Computed values

compound; space group; system; experiment; functional; result
rock-salt LaP; -; -; cohesive energy = 5.441 eV per atom (heats of formation), Sommerfeld coefficient = 0.8 mJ/(mol K²) (specific heat), density = 5.18 g/cm³ (cubic); r²SCAN+rVV10; "E above hull 0.0 meV/atom; cohesion energy 5.71 eV per atom; density of states at the Fermi level 0.016 per eV per atom; bare Sommerfeld coefficient 0.08 mJ/(mol K²); density ρ 5.09 g/cm³"
Pd4S3O; I-42m; -; -; PET-OMAD-S (machine-learned potential); "mean linear expansion coefficient α at room temperature 7.064 ppm/°C; Gruneisen gamma at room temperature 0.935; heat capacity at room temperature under constant pressure 173.76 J/(mol K); S(298.15 K) 217.92 J/(mol K)"
Ca2RhSnO6; P2_1/c; -; -; r2SCAN; "CV,m at 50 K 22 J/(mol K); CV,m at 100 K 77 J/(mol K); CV,m at 200 K 157 J/(mol K); CV,m at 298 K 197 J/(mol K); CV,m at 600 K 234 J/(mol K); CV,m at 1000 K 244 J/(mol K)"
Tm3Ni13B2; P6/mmm; -; -; r2SCAN; "E above hull 3 meV/atom; density of states at the Fermi level 0.49 per eV per atom; bare Sommerfeld coefficient 20.9 mJ/(mol K²); density ρ 9.73 g/cm³; total moment (4f moments not included) 0.00 μB per formula unit"
Rh3CoGa4; P4/mmm; -; -; PBEsol+DMFT; electronic specific heat coefficient 10.912 mJ/(mol K²)
Cr2NiRh5; I4/mmm; -; -; r2SCAN; "E above hull 31 meV/atom; cohesion energy 4.96 eV per atom; density of states at the Fermi level 1.10 per eV per atom; bare Sommerfeld coefficient 20.64 mJ/(mol K²); density ρ 10.6 g/cm³"
double perovskite BaLaMn2O6; -; -; -; r2SCAN; "E above hull 3 meV/atom; cohesion energy 5.76 eV per atom; density of states at the Fermi level 0.10 per eV per atom; bare Sommerfeld coefficient 2.4 mJ/(mol K²); density ρ 6.74 g/cm³"
La2PdAu3Ge4; P-4m2; -; -; r2SCAN; "E above hull 18 meV/atom; cohesion energy 4.47 eV per atom; density of states at the Fermi level 0.44 per eV per atom; bare Sommerfeld coefficient 10.3 mJ/(mol K²); density ρ 10.16 g/cm³; formation energy with SOC -0.719 eV per atom"
YMgAl4; P-3m1; -; YMgAl4 (MgZn2 type, P63/mmc): density = 3.48 g/cm³ (X-ray density, X-ray diffraction); r2SCAN; "E above hull 28 meV/atom; cohesion energy 3.66 eV per atom; density of states at the Fermi level 0.40 per eV per atom; bare Sommerfeld coefficient 5.64 mJ/(mol K²); density ρ 3.18 g/cm³"
beta-Li3TaO4; C2/c; -; -; r2SCAN; "density at room temperature 5.79 g/cm³; B_static 101 GPa; 0 K bulk modulus 95 GPa; 300 K bulk modulus 92 GPa; Cp(300 K) 156.0 J/(mol K); specific heat (300 K) 0.586 J/(g K)"
Sr2Pt4GeAs3; P-4m2; -; -; r2SCAN; "E above hull 82 meV/atom; cohesion energy 4.71 eV per atom; density of states at the Fermi level 0.53 per eV per atom; bare Sommerfeld coefficient 12.6 mJ/(mol K²); density ρ 10.45 g/cm³; formation energy with SOC -0.809 eV per atom"
Co3Sn2; P4/mmm; lattice parameters set to Co3Ga2 values; -; PBEsol+DMFT; electronic specific heat coefficient 36.060 mJ/(mol K²)